First-principles data

Within WC, a neutral indium monovacancy in In₂GaP₂As [I4̄m2, tetragonal] (30-atom cell, from the pure elements) (remark: doubtful: it includes the strain energy of another functional's geometry) is found to have an E_form of 3.3 eV.
Within DFT-r2SCAN, La₄Pt₂Ag₅ [P2/m, monoclinic] is found to have a K_0 of 64 GPa.
Within PET-OMat-S (machine-learned potential), ordered Ti₂BiSb₂.₅As₀.₅ [Amm2, orthorhombic] (+2.4% biaxial strain in the (010) plane) (remark: without LO-TO splitting) is found to have a highest phonon wavenumber at q = 0 (without LO–TO splitting) of 231 cm⁻¹.
Within DFT-r2SCAN, Gd₃S₄ [I4̄3d, cubic] is found to have a size of the S NMR quadrupolar coupling C_Q of 2.67 MHz and a max. NQR freq. (S) of 1.34 MHz.
Within DFT-r2SCAN, Ti₄NbMn [C2/m, monoclinic] is found to have a calculated bandgap of 0.0 eV.
CoNiIn₂ [P4/mmm, tetragonal] was studied in DFT-PBEsol (remark: without LO-TO splitting), where its highest phonon wavenumber at q = 0 (without LO–TO splitting) equals 197 cm⁻¹.
V6Cr5Co [Immm] was studied in DFT-r2SCAN, where its net spin moment equals 0.2 μB/atom.
Within B3LYP, cesium magnesium bromide (CsMgBr₃) [P6₃/mmc, hexagonal] is found to have a calculated minimum direct band gap of 5.610 eV.